Calculated properties

We ran LDA on Cd₃SeTe₂ in P3̄m1 and found that its unit cell volume is 150.1 Å³ and its number of atoms in the cell is 6.
We ran Stillinger-Weber (force field) on Zn₂Cd₄S₅Te in P3m1 and found that its volume of the unit cell is 294.2 Å³ and its number of formula units Z is 1.
We ran r²SCAN on ThCr2Si2-type Co₂SrSi₂ and found that its unit cell volume is 165.2 Å³, its number of atoms in the cell is 10 and its volume per atom is 16.52 Å³.
We ran HSEsol on PtAgK₂Cl₆ in P2₁/c and found that its conventional cell volume is 495.0 Å³, its number of atoms in the cell is 20 and its volume per atom is 24.75 Å³.
We ran SevenNet-l3i5 (machine-learned potential) on TaHfCSi in R3m and found that its cell volume V (hexagonal axes) is 177.6 Å³, its number of atoms in the cell is 12 and its volume per atom is 14.80 Å³.
We ran GGA-PBEsol on Ga₂Tl₂SeTe₃ in Fmm2 and found that its unit cell volume is 913.1 Å³ and its number of formula units Z is 4.
When SrBa₃O₃ in P2₁/m is calculated with r²SCAN, the volume of the unit cell (14 atoms) is 358.5 Å³.
When Nb₂TiCN₂ in I4mm is calculated with MACE-MPA-0 (machine-learned potential), the cell volume V is 127.8 Å³ and the number of formula units Z is 2.
We ran r²SCAN on Ga₃Co₄Cr₄ in I4/mmm and found that its cell volume (22 atoms) is 263.6 Å³ and its volume per atom is 11.98 Å³.
We ran optB88-vdW on BiAu₂Ni₃ in P6̄m2 and found that its unit cell volume (Z = 1) is 104.6 Å³.
We ran r²SCAN on InNi₂Ti in P4/mmm and found that its unit cell volume is 57.25 Å³ and its number of formula units Z is 1.
When Hg₂Pb₃SeTe₄ in R3̄m is calculated with optB88-vdW, the unit cell volume (hexagonal axes, Z = 3) is 946.1 Å³.
When SrHfO2F2 in R3m is calculated with GGA-PBE, the cell volume (hexagonal axes, 18 atoms) is 243.8 Å³.
We ran GGA-PBEsol on ZrHfC₂ in P4/mmm and found that its unit cell volume is 49.90 Å³ and its number of formula units Z is 1.
We ran LDA on ordered AgAl₀.₅Ga₀.₅Se₂ in I4̄ and found that its unit-cell volume is 378.0 Å³, its number of atoms in the cell is 16 and its volume per atom is 23.63 Å³.
When ZrCa₂N₂ in R3̄m is calculated with r2SCAN+rVV10, the unit cell volume (hexagonal axes, 15 atoms) is 258.4 Å³.
When VTaBaO₆ in Pc is calculated with r²SCAN, the unit cell volume is 237.1 Å³ and the number of atoms in the cell is 18.
We ran LDA on NbV2In3 in C2/m and found that its unit-cell volume (12 atoms) is 205.7 Å³.
When TaRh in P4/mmm is calculated with MS-B86bl, the cell volume is 31.04 Å³ and the number of atoms in the cell is 2.
When ZnTaTi in I4mm is calculated with r²SCAN, the unit cell volume is 98.16 Å³ and the number of atoms in the cell is 6.
When Ca₂Ba₂P₂O in I4/mmm is calculated with r2SCAN+rVV10, the volume of the conventional unit cell (Z = 2) is 355.9 Å³.
We ran GGA-PBEsol on calcite-type GaBO₃ in R3̄c and found that its volume of the conventional unit cell (hexagonal axes, 30 atoms) is 258.6 Å³.
We ran r²SCAN on NaLi2BiBr6 in R-3 and found that its unit cell volume (hexagonal axes, Z = 3) is 877.9 Å³.
When PdIr3Ge2Si2 in Pm is calculated with r²SCAN, the volume of the unit cell is 120.4 Å³ and the number of atoms in the cell is 8.